DFT results

AlAg5Y6 [Cmmm] / DFT (r2SCAN) / incompressibility 71 GPa
Ta2Au [P42/mnm], (111) surface / DFT (r2SCAN) / surface formation energy 2.50 J/m^2
orthorhombic OsB2, under 1.5 GPa / DFT (r2SCAN) / D(E) averaged from about 0.2 eV below to about 0.2 eV above EF 0.185 states/eV per atom / free-carrier plasma energy averaged over all directions 4.620 eV / directionally averaged resistivity–mean free path product 15.66 10⁻¹⁶ Ω m²
ZnCsI3 [Cmc2_1] / DFT (r2SCAN) / calculated band gap 3.67 eV
Ir6WTa [P-6m2], (0001) surface plane, outermost layer TaIr3, subsurface WIr3 / DFT (r2SCAN) / work function Φ 5.37 eV
MgTlF3 [Pm-3m] / DFT (r2SCAN) / unit-cell edge length a 4.080 Å / mass per unit volume 6.984 g/cm3 / average nearest-neighbor distance ⟨dNN⟩ 2.209 Å / shortest F nearest-neighbour distance 2.040 Å / longest F–neighbour distance in the first coordination sphere 2.040 Å
ordered Ta1.5Nb0.5Fe [P4/mmm] / DFT (r2SCAN) / width of the hyperbolic region 0.00 eV / absorptive part ε2 of the interband dielectric function averaged from 800 to 2500 nm 56
Al3CuPt4Ca2 [P-4m2] / DFT (r2SCAN) / E_f -0.97 eV per atom
CoTi5Sb2 [I4/mcm] / DFT (r2SCAN) / nearest-neighbour Ti–Co distance 2.56 Å / nearest-neighbour Ti–Ti distance 2.57 Å / nearest-neighbour Ti–Sb distance 2.73 Å
rhombohedral BiI3 [R-3] / revPBE (remark: it relaxed far from the starting structure) / E_f -0.50 eV per atom [experimental value: formation enthalpy -151 kJ/mol, or -0.391 eV/atom (298 K)]
P-3m1 HfS2 (0001) with a Fm-3m NiSi2 (111) overlayer / r²SCAN+rVV10 / shortest film–substrate distance 2.32 Å / interface dipole potential step ΔV -0.771 eV
SnPdNb [P6_3/mmc] / DFT (r2SCAN) / E_f -0.29 eV per atom
half-Heusler NiFeSb / DFT (r2SCAN) / maximum local magnetic moment 3.31 Bohr magnetons / saturation magnetisation μ_0M_s 0.00 T / magnitude of the spin polarization at the Fermi level 0.00 % / E(lowest non-FM order) − E(FM) -108 meV per magnetic atom [experimental value: saturation moment per atom 0.787 μB (C1_b half-Heusler)]
Cs4OBr2 [I4/mmm] / DFT (r2SCAN) / cell volume per atom 43.2 Å³ per atom
ordered PbS0.5Se0.5 [Pmn2_1] / WC (remark: doubtful: it includes the strain energy of another functional's geometry) / E_f -0.54 eV per atom
HfTiSe2Te2 [Pm] / r²SCAN+D3(BJ) / mass per unit volume 6.734 g/cm3 / average nearest-neighbor distance ⟨dNN⟩ 2.653 Å / unit-cell edge length a 6.457 Å / unit cell dimension b 3.757 Å / c lattice constant 6.500 Å / interaxial angle β in the conventional cell 90.02 deg